r2SCAN meta-GGA predicts that magnesium protactinium oxide (MgPa4O10) in I4/m has an energy above hull of 0.0 meV/atom, a cohesive energy of 7.46 eV/atom, a states at Fermi level of 0.40 per eV per atom, an unenhanced Sommerfeld coefficient of 14.2 mJ/(mol K²), a density of 9.53 g/cm³ and a formation energy with spin-orbit coupling of -3.772 eV/atom.
PBEsol+DMFT predicts that intermetallic TiCoNiZn in F-43m has an electronic heat capacity coefficient γ of 11.828 mJ/(mol K²).
r2SCAN meta-GGA gives intermetallic Ti4Pt5Zn in P4/mmm an energy above hull of 27 meV/atom, a cohesive energy of 5.80 eV/atom, a states at Fermi level of 0.45 per eV per atom, an unenhanced Sommerfeld coefficient of 10.7 mJ/(mol K²), a density of 13.53 g/cm³ and a formation energy with spin-orbit coupling of -0.925 eV/atom.
r2SCAN meta-GGA gives terbium copper arsenide (TbCuAs2) in P4/nmm an energy above hull of 0.0 meV/atom, a states at Fermi level of 0.21 per eV per atom, an unenhanced Sommerfeld coefficient of 1.96 mJ/(mol K²) and a density of 8.25 g/cm³.
r2SCAN meta-GGA gives Zr3BP in Cmcm an energy above hull of 68 meV/atom, a cohesive energy of 6.32 eV/atom, a states at Fermi level of 0.63 per eV per atom, an unenhanced Sommerfeld coefficient of 7.40 mJ/(mol K²) and a density of 5.99 g/cm³.
r2SCAN+rVV10, harmonic, at constant volume predicts that tin ditelluride (SnTe2) in P-3m1 (remark: relaxed again to a c axis 15% longer than its try's) has a harmonic heat capacity at 298 K by r2SCAN of 73.2 J/(mol K).
r2SCAN meta-GGA gives intermetallic SrScSn in Pnma an energy above hull of 69 meV/atom, a cohesive energy of 3.67 eV/atom, a states at Fermi level of 0.53 per eV per atom, an unenhanced Sommerfeld coefficient of 3.75 mJ/(mol K²), a density of 4.49 g/cm³ and a formation energy with spin-orbit coupling of -0.645 eV/atom.
PBEsol+DMFT predicts that intermetallic Co5Cu3 in R-3m has an electronic heat capacity coefficient γ of 173.84 mJ/(mol K²).